DFT results

formula & symmetry & system & theory & result \\
\hline
tetragonal Cd2Zr2Zn & I4/mmm, tetragonal & at the lattice parameters of Mg2Zr2Zn & DFT-HSE06 & density of states within about 0.2 eV of the Fermi level 0.566 states/eV per atom \\
CrAl4 & - & (101) film, about 12 Å thick ({215} on the underlying tetragonal axes), with Ga for the outermost Al & DFT-HSE06 & density of states within about 0.2 eV of the Fermi level 0.361 states/eV per atom; spin polarisation near the Fermi level -22.26 %; largest spin moment on one atom 3.533 μB \\
Ta8W & I4/mmm & - & DFT-PBEsol & density of states within about 0.2 eV of the Fermi level 1.189 states/eV per atom \\
TiCu2Al & Fm-3m & +1% biaxial strain in the (110) plane & DFT-HSE06 & density of states within about 0.2 eV of the Fermi level 0.334 states/eV per atom; mean Fermi velocity 6.497 10⁵ m/s; energy relative to the unstrained cell 2.314 meV/atom; mean in-plane stress, positive in tension 2.647 GPa \\
hexagonal HfZrCSe & P-6m2, hexagonal & - & DFT-r2SCAN & density of states within about 0.2 eV of the Fermi level 0.180 states/eV per atom \\
cubic Y2CuGa & Fm-3m, cubic & - & DFT-r2SCAN & density of states within about 0.2 eV of the Fermi level 0.617 states/eV per atom; mean Fermi velocity 3.231 10⁵ m/s; shear modulus (Hill average) 39.72 GPa; Young's modulus (Hill average) 101.0 GPa; elastic constant C11 117.9 GPa; elastic constant C12 51.47 GPa \\
tetragonal MgLaAgGa2 & I-4m2, tetragonal & at the lattice parameters of MgLaAgSi2 & TPSS & density of states within about 0.2 eV of the Fermi level 0.469 states/eV per atom \\
tetragonal NbAuAl2 & P4/mmm, tetragonal & (100) plane strained biaxially by +2% & optB88-vdW & density of states within about 0.2 eV of the Fermi level 0.344 states/eV per atom; mean Fermi velocity 4.770 10⁵ m/s; energy relative to the unstrained cell 7.744 meV/atom; mean in-plane stress, positive in tension 3.731 GPa \\
orthorhombic CaCuO2 & Cmmm, orthorhombic & under an applied pressure of 4 GPa & DFT-PBEsol & density of states within about 0.2 eV of the Fermi level 0.267 states/eV per atom \\
orthorhombic TaMo5 & Cmmm, orthorhombic & - & optPBE-vdW & density of states within about 0.2 eV of the Fermi level 0.532 states/eV per atom \\
orthorhombic Fe3Ni & Immm, orthorhombic & under an applied pressure of 2 GPa & SOGGA & density of states within about 0.2 eV of the Fermi level 1.095 states/eV per atom; mean Fermi velocity 2.539 10⁵ m/s; spin polarisation near the Fermi level -43.55 %; largest spin moment on one atom 2.535 μB \\
Au2Sn & I4/mmm & (101) surface, 13.6 Å film & DFT-r2SCAN & density of states within about 0.2 eV of the Fermi level 0.325 states/eV per atom \\